DFT results

In3B2NP4 (R3m); r2SCAN meta-GGA; unit cell volume (hexagonal axes): 531.9 Å³; number of atoms in the cell: 30; volume per atom: 17.73 Å³
Ir3LaBaGe5 (P4mm); SCAN; cell volume V: 196.2 Å³; number of formula units Z: 1
NiZr2O5 (P21/c); r2SCAN+U; unit cell volume: 355.5 Å³; number of formula units Z: 4
Tb3NaSe4 (Pm-3m); r2SCAN+rVV10; unit-cell volume: 191.0 Å³; number of atoms in the cell: 8
Ge9Si (R3m); PBE+D3; unit cell volume (hexagonal axes): 703.4 Å³; number of atoms in the cell: 30; volume per atom: 23.45 Å³
GaSc3N3As (P3m1); r2SCAN meta-GGA; unit cell volume (Z = 1): 129.9 Å³
AgNaSiF6 (P321); r2SCAN meta-GGA; unit cell volume (27 atoms): 373.4 Å³
Co2C (Pnnm); PET-OMat-S (machine-learned potential); conventional cell volume: 54.79 Å³; number of atoms in the cell: 6
Hf15SiO32 (P1); r2SCAN meta-GGA; volume of the unit cell (Z = 1): 533.8 Å³; volume per atom: 11.12 Å³
CdNa2SiSe4 (I-42m); r2SCAN+rVV10; unit cell volume (Z = 2): 373.8 Å³
Cu3AgSr4 (Pmm2); r2SCAN meta-GGA; cell volume: 233.2 Å³; number of atoms in the cell: 8; volume per atom: 29.15 Å³
GaCo3 (I4/mmm); HSEsol (remark: doubtful: the cell isn't fully relaxed); cell volume (Z = 2): 92.35 Å³
Sr2BaO3 (P-3m1); DFT (PBEsol); conventional cell volume: 108.2 Å³; number of formula units Z: 1
RbNbWO6 (Cc); r2SCAN meta-GGA; unit cell volume: 564.8 Å³; number of atoms in the cell: 36
ThPd6LaSe4S4 (P23); r2SCAN meta-GGA; unit cell volume (Z = 1): 331.4 Å³
CrLiGe2O6 (C2/c); HSE06 hybrid DFT; unit cell volume: 446.5 Å³; number of formula units Z: 4